First-principles data

crystal & space group & case & functional & remark & result \\
\hline
CaPdSn4 & P21/m & - & r2SCAN & - & volume-normalised absorption cross-section of a small spherical particle in water over 400–700 nm 14 μm²/μm³; volume-normalised absorption cross-section of a small spherical particle in water over 700–1350 nm 3.3 μm²/μm³ \\
AlO glass (atomic ratio Al:O = 40:60) & - & point defect Mg$_{i}$, avg. over sites & r2SCAN & the same calculation in HSE06 failed its lab check; a learned potential made the glass & (+2/+1) defect level above the top of the valence band 3.95 eV; (+1/0) defect level above the top of the valence band 3.25 eV; (+2/0) defect level above the top of the valence band 3.60 eV \\
β1-Cu3Al & Fm-3m & dilute Ge solute & r2SCAN & it replaces Al & enthalpy of solution at saturation 0.34 eV; ΔV 1.4 Å³ per solute atom \\
Ni$_{3}$Cu$_{7}$ & C2/m, #12 & +2% biaxial strain parallel to (010) & EAM (force field) & - & average volume per atom 11.9 A^3/atom \\
Fr$_{4}$AgBr$_{3}$ & Cmmm, #65 & - & PBEsol & - & transverse sound velocity v$_{t}$ of the polycrystalline aggregate 0.960 km s⁻¹; elastic Debye temperature θ$_{D}$ 86.67 K \\
CuMnPu$_{2}$O$_{8}$ & Cmmm, #65 & - & r2SCAN+U & - & first-neighbor distance r(Mn–O) 1.86 Å; first-neighbor distance r(Cu–O) 1.89 Å; first-neighbor distance r(Pu–O) 2.07 Å \\
AuZr$_{6}$Te$_{2}$ & P-62m & - & r2SCAN & metallic, and in good metals electrons carry most of the heat & ratio of bulk modulus to shear modulus 2.28; longitudinal acoustic velocity 4.81 km s⁻¹; v$_{t}$ 2.53 km s⁻¹; average sound velocity 2.83 km s⁻¹; Debye temperature (Θ$_{D}$) 300 K; κ$_{ph}$,min 0.69 W/(m·K) \\
CuAu$_{12}$Zn$_{7}$ & R$\bar{3}$, #148 & - & r2SCAN & - & copper electric field gradient (V$_{zz}$) 5.39 ×10²¹ V/m²; quadrupole asymmetry parameter for copper 0.00; magnitude of the Cu quadrupole coupling constant 28.7 MHz; highest nuclear quadrupole resonance frequency of copper 14.3 MHz \\
Ag$_{2}$CuAlSe$_{4}$ & I$\bar{4}$, #82 & - & r2SCAN & - & C$_{16}$ -0.6 GPa \\
NbPd$_{7}$(0 2 1) & Cmmm, #65 & - & r2SCAN & - & γ$_{surf}$ 1.64 J/m2 \\
Ca$_{3}$Pd$_{4}$ & R$\bar{3}$, #148 & - & r2SCAN & - & C$_{11}$ 65.2 GPa; C$_{12}$ 49.8 GPa; C$_{13}$ 48.7 GPa; C$_{33}$ 118 GPa; C$_{44}$ 10.5 GPa; C$_{14}$ -2.5 GPa \\
Y$_{3}$Ni$_{2}$ & R$\bar{3}$, #148 & - & r2SCAN & - & 4d orbital population per Y atom (occupied states) 2.1; occupied Y 4d band center relative to the Fermi level -1.78 eV; 3d orbital population per Ni atom (occupied states) 8.9; occupied Ni 3d band center relative to the Fermi level -1.99 eV \\
Zr5BN4 & I4/m & (001) surface & r2SCAN & on (001), O next to Zr, H to B and Zr & activation barrier E$_{a}$ for H$_{2}$O(ads) dissociation calculated with the r2SCAN functional 0.25 eV; energy of the H$_{2}$O dissociation transition state with the r2SCAN functional -0.51 eV; dissociative chemisorption energy of H$_{2}$O with fragments on neighbouring sites at the r²SCAN level -1.68 eV \\
YAl$_{3}$Cl$_{12}$ & P3$_{1}$12, #151 & - & r2SCAN+rVV10 & - & bulk modulus B 8 GPa \\
Hf$_{3}$ZnO & Cmcm, #63 & - & r2SCAN & - & r2SCAN electron-phonon resistivity at 300 K in the lowest-resistivity direction 24.44 μΩ·cm; resistivity anisotropy ρ$_{max}$/ρ$_{min}$ (r2SCAN) 4.79; Ziman resistivity ρ$_{e}$-ph at T = 77 K (r²SCAN) 8.20 μΩ·cm; r2SCAN phonon-limited TCR at 300 K 0.360 % per K; electron transport lifetime τ$_{tr}$ at 300 K (Drude model, r2SCAN) 7.3 fs; unscreened plasma frequency ω$_{p}$ from the r²SCAN functional 3.81 eV \\
K$_{3}$Al$_{2}$As$_{3}$ & P2$_{1}$/m, #11 & - & r2SCAN+rVV10 & - & ∂E$_{g}$/∂p 136 meV/GPa; calculated volume deformation potential of the band gap a$_{V}$ -3.08 eV; calculated change in the smallest direct energy gap per unit volumetric strain -3.08 eV; bulk modulus (K) 22.7 GPa \\